DFT results

Q: What does r²SCAN give for orthorhombic ordered GeSe₀.₅S₀.₅ in Pmc2₁, orthorhombic (temperature: 600, carriers: holes, doping: 19)?
A: The mobility of holes at 600 K by AMSET along the second-best axis is 10 cm²/(V s), the share of polar phonons in the pure crystal's scattering of holes at 600 K is 84 %, the rate at which polar phonons scatter holes in the pure crystal at 600 K is 150.9 per ps, the mobility with 10¹⁹ holes per cm³ at 600 K by AMSET is 9 cm²/(V s), the conductivity with 10¹⁹ holes per cm³ at 600 K by AMSET is 14 S/cm and the peak power factor with holes at 600 K by AMSET along the best axis is 23.2 μW/(cm K²).